Crystal; Space group; Method; Result
LaTiTaO6 (lanthanum titanium tantalum oxide); Pna2_1; r²SCAN; "dimensionless Fröhlich coupling strength for electrons 3.82; polaron binding energy for electrons 305 meV; electron-polaron mass m_pol 6.8 m0"
Cs3Ho2Br9; R-3c; r2SCAN+rVV10 and r2SCAN; "dimensionless Fröhlich coupling strength for electrons 8.75; α_h 6.56; average longitudinal optical (LO) phonon energy 14 meV"
calcium hexaborate; P2_1/c; r²SCAN; "dimensionless Fröhlich coupling strength for electrons 2.45; polaron binding energy for electrons 203 meV; electron-polaron mass m_pol 1.1 m0; α_h 11.4; average longitudinal optical (LO) phonon energy 80 meV"
BiRhF6 (bismuth rhodium fluoride); R-3; r²SCAN; "dimensionless Fröhlich coupling strength for electrons 3.71; polaron binding energy for electrons 187 meV; electron-polaron mass m_pol 3.0 m0; α_h 5.97; average longitudinal optical (LO) phonon energy 48 meV"
Ga5As3Se3; Pmm2; r2SCAN+rVV10 and r2SCAN; "dimensionless Fröhlich coupling strength for electrons 0.207; polaron binding energy for electrons 5.6 meV; electron-polaron mass m_pol 0.11 m0"
potassium chlorate; Pnma; r²SCAN; "dimensionless Fröhlich coupling strength for electrons 9.88; α_h 18.2; average longitudinal optical (LO) phonon energy 33 meV"
MgZnF4; Pnc2; r²SCAN; "dimensionless Fröhlich coupling strength for electrons 3.47; polaron binding energy for electrons 207 meV; electron-polaron mass m_pol 1.1 m0; α_h 9.18; average longitudinal optical (LO) phonon energy 57 meV"
CsHIF7; P-1; r²SCAN; "dimensionless Fröhlich coupling strength for electrons 14.4; α_h 35.8; average longitudinal optical (LO) phonon energy 31 meV"
ordered Ba0.25Sr0.75ZrO3; Pm; r²SCAN; "dimensionless Fröhlich coupling strength for electrons 2.53; polaron binding energy for electrons 188 meV; electron-polaron mass m_pol 1.2 m0; average longitudinal optical (LO) phonon energy 72 meV"
Sr3GeO5; I4cm; r²SCAN; "dimensionless Fröhlich coupling strength for electrons 2.75; polaron binding energy for electrons 135 meV; electron-polaron mass m_pol 0.72 m0; average longitudinal optical (LO) phonon energy 47 meV"
BaMg2Sb2 (barium magnesium antimonide); P-3m1; r2SCAN+rVV10 and r2SCAN; "dimensionless Fröhlich coupling strength for electrons 0.775; polaron binding energy for electrons 17 meV; electron-polaron mass m_pol 0.41 m0; α_h 0.718; E_bind of the hole polaron 16 meV; m* (hole polaron) 0.48 m0"
Zn3BeSe4 (zinc beryllium selenide); P-43m; r²SCAN; "dimensionless Fröhlich coupling strength for electrons 0.415; polaron binding energy for electrons 15 meV; electron-polaron mass m_pol 0.17 m0; α_h 0.911; E_bind of the hole polaron 33 meV; m* (hole polaron) 0.95 m0"
C8H7O9Tb; P-1; r2SCAN+rVV10 and r2SCAN; "dimensionless Fröhlich coupling strength for electrons 5.80; α_h 6.21; average longitudinal optical (LO) phonon energy 54 meV"
YAg(SO4)2; P2_1/m; r²SCAN; "dimensionless Fröhlich coupling strength for electrons 3.49; polaron binding energy for electrons 159 meV; electron-polaron mass m_pol 1.3 m0; α_h 8.51; average longitudinal optical (LO) phonon energy 44 meV"
wurtzite BeO; P63mc; r²SCAN; "dimensionless Fröhlich coupling strength for electrons 1.51; polaron binding energy for electrons 211 meV; electron-polaron mass m_pol 0.79 m0; α_h 2.80; E_bind of the hole polaron 400 meV; m* (hole polaron) 4.0 m0"
Rb2ThMo3O12 (rubidium thorium molybdenum oxide); C2/c; r²SCAN; "dimensionless Fröhlich coupling strength for electrons 11.6; average longitudinal optical (LO) phonon energy 42 meV"